DFT results

## MnPtSe4 (manganese platinum selenide) in C2/m, no. 12
r2SCAN+rVV10 results
shortest Mn–Se distance: 2.49 Å
shortest Pt–Se distance: 2.51 Å

## HNaO8P2Zn2 in P-1, no. 2, free holes
r2SCAN with spin–orbit coupling results
remark: The holes are so heavy that they may hop rather than move in bands, which the calculation assumes
absolute Seebeck coefficient S(T = 300 K) at doping level N = 1e+18 cm⁻³: 735 μV K⁻¹
absolute Seebeck coefficient S(T = 300 K) at doping level N = 1e+19 cm⁻³: 536 μV K⁻¹
absolute Seebeck coefficient S(T = 300 K) at doping level N = 1e+20 cm⁻³: 338 μV K⁻¹
absolute Seebeck coefficient S(T = 300 K) at doping level N = 1e+21 cm⁻³: 139 μV K⁻¹

## Sc-V-Al compound ScV2Al20 in Fd-3m, no. 227
r2SCAN results
majority-minus-minority spin polarisation of the current: 0.00 %
ωp,min over all directions: 2.61 eV
free-carrier plasma frequency along the direction where it is highest: 2.61 eV
ρλ figure of merit: 29.9 10⁻¹⁶ Ω m²
resistivity–mean free path product along the most favorable axis: 29.9 10⁻¹⁶ Ω m²
(ρλ)_max (worst axis): 29.9 10⁻¹⁶ Ω m²

## B12H12Zn in P-1, no. 2
r2SCAN+rVV10 results
shortest B–H distance: 1.19 Å
shortest Zn–H distance: 2.04 Å

## CsCuZrSe3 (cesium copper zirconium selenide) in Cmcm, no. 63, n-type conduction
r2SCAN with spin–orbit coupling results
remark: The undoped crystal's own electrons and holes change the coefficient by 10 μV/K or more up to 10¹⁹ per cm³ at 600 K and up to 10²⁰ at 900 K, and the second set's often at heavier doping and lower temperature too. Those values hang on the gap, and on giving electrons and holes the same relaxation time. r2SCAN usually makes a gap too narrow. HSE06 gives these bands a gap of 0.95 eV
absolute Seebeck coefficient S(T = 600 K) at doping level N = 1e+18 cm⁻³: -181 μV K⁻¹
absolute Seebeck coefficient S(T = 600 K) at doping level N = 1e+19 cm⁻³: -462 μV K⁻¹
absolute Seebeck coefficient S(T = 600 K) at doping level N = 1e+20 cm⁻³: -286 μV K⁻¹
absolute Seebeck coefficient S(T = 600 K) at doping level N = 1e+21 cm⁻³: -86 μV K⁻¹

## Ce2PS in I41/amd, no. 141
r2SCAN results
net magnetization: 0.00 μ_B/atom

## Sc2MnPt3Si4 (scandium manganese platinum silicide) in P-4m2, no. 115
r2SCAN results
Vzz at the Sc nucleus: 1.96 ×10²¹ V/m²
electric field gradient asymmetry η at the scandium nucleus: 0.40
magnitude of CQ(Sc): 10.4 MHz
max. NQR freq. (Sc): 2.20 MHz
Vzz at the Mn nucleus: 1.49 ×10²¹ V/m²
electric field gradient asymmetry η at the manganese nucleus: 0.87

## Ca-Pd-Cu-Sn compound Ca2Pd3CuSn4 in P-4m2, no. 115
r2SCAN results
Re(ε) at 633 nm: -11
imaginary part of the dielectric function at 633 nm: 8.9

## zircon-type HfSiO4(100)/zircon-type ZrSiO4(100) heterojunction
r2SCAN+rVV10 with HSE06 band edges results
valence band offset (HfSiO4 relative to ZrSiO4): -0.0943 eV
conduction band offset (HfSiO4 relative to ZrSiO4): 0.706 eV

## Fm-3m YSe(100) on F-43m CdS(100)
r2SCAN+rVV10 results
minimum interfacial distance: 2.83 Å
interface dipole barrier: -0.98 eV

## Ba3La3MgTe8 (barium lanthanum magnesium telluride) in R-3m, no. 166
r2SCAN+rVV10 results
shortest Mg–Te distance: 3.10 Å
shortest La–Te distance: 3.23 Å
shortest Ba–Te distance: 3.43 Å

## Mn3Ni12Cu in P4/mmm
r2SCAN results
Vzz at the Cu nucleus: -0.31 ×10²¹ V/m²
electric field gradient asymmetry η at the copper nucleus: 0.00
magnitude of CQ(Cu): 1.67 MHz
max. NQR freq. (Cu): 0.833 MHz

## Ba2LaMoO6 in C2/m
r2SCAN+U results
Ba 5p electron count per atom (filled states): 5.9
centroid of the occupied Ba 5p PDOS (E_VBM = 0): -12.36 eV
La 5d electron count per atom (filled states): 1.3
centroid of the occupied La 5d PDOS (E_VBM = 0): -3.66 eV
La 4f electron count per atom (filled states): 0.3
centroid of the occupied La 4f PDOS (E_VBM = 0): -2.73 eV

## NiO4P in Pna21, no. 33
r2SCAN+U results
density-of-states mass of conduction electrons: 13 m_0
conduction-band effective DOS at room temperature: 1.1e+21 per cm³
separation between the lowest conduction band and the next one of the same spin: 0.00 eV
effective mass (holes): 12 m_0
density of states effective mass of holes: 8.5 m_0
Nv at room temperature: 6.2e+20 per cm³

## Ca-Zr-Ir compound CaZrIr2 in P4/mmm, no. 123, biaxial ε∥ = -3%, (001) plane
r2SCAN results
min. optical phonon freq. at Γ (imag. as negative): 88.02 1/cm

## DyMoB4 (dysprosium molybdenum boride) in Pbam, no. 55
HSE06 results
remark: 4f levels left out
theoretical VBM–CBM gap: 0.48 eV